Ca2Cu3Ga5 (Ibam, #72) / r2SCAN meta-GGA / cell volume V (40 atoms): 711.2 Å³